Computed values

| Crystal | Symmetry | System | Functional | Remark | Result |
|---|---|---|---|---|---|
| hafnium(III) iodide | P6_3/mcm | - | r2SCAN+rVV10 | - | density 6.26 g/cm³; energy above competing phases -39 meV/atom; cohesive energy 3.76 eV/atom; states at Fermi level 0.33 per eV per atom |
| Ba3B6Sn2O16 | P-1 | - | PBEsol | - | density 4.826 g/cm³; mean distance to the nearest neighbour 1.616 Å; lattice constant a 5.144 Å; lattice constant b 7.682 Å; lattice constant c 8.909 Å; mean distance from Sn to its 4 nearest neighbours 1.981 Å |
| TlVO3 | Pbcm | - | r2SCAN+rVV10 | - | electron effective mass 5.80 electron masses |
| ZrCuSi2 | Imm2 | no spin | r2SCAN | - | density 5.54 g/cm³; cohesive energy 5.21 eV/atom; states at Fermi level 0.334 per eV per atom |
| K2Li(SCN)3 | Pna2_1 | - | HSE06 | - | calculated least direct gap 5.71 eV |
| ordered AlP0.5Sb0.5 | P-4m2 | - | WC | doubtful | electron effective mass 0.20 electron masses |
| zinc-blende BeS | F-43m | +3% uniaxial strain along [111], other dimensions held | PET-OMAD-S (machine-learned potential) | without LO-TO splitting | highest zone-center phonon 558 cm⁻¹ |
| CsCl-type RuGa | - | - | PBEsol | - | density of states within about 0.2 eV of the Fermi level 0.869 states/eV per atom; mean Fermi velocity 4.931 10⁵ m/s; shear modulus (Hill average) 103.0 GPa; Young's modulus (Hill average) 268.6 GPa; elastic constant C11 331.3 GPa; elastic constant C12 176.3 GPa |